Computed values

LuNi (space group Pnma) | DFT-r2SCAN | single-crystal elastic constant C11 120 GPa | single-crystal elastic constant C12 87.3 GPa | single-crystal elastic constant C13 65.7 GPa | single-crystal elastic constant C22 129 GPa | single-crystal elastic constant C23 87.0 GPa | single-crystal elastic constant C33 137 GPa
Cu₆ZnGa (space group P-6m2) | DFT-r2SCAN | plasma energy ħω_p along a 7.2 eV | c-axis plasma frequency 8.9 eV